Computed values

r2SCAN gives calcium yttrium boride (CaY$_{7}$B$_{16}$) (P6/mmm, hexagonal) a unit cell volume (24 atoms) of 291.6 Å³.
r2SCAN-L gives yttrium diselenide (P4/nmm, tetragonal) a cell volume (6 atoms) of 137.5 Å³.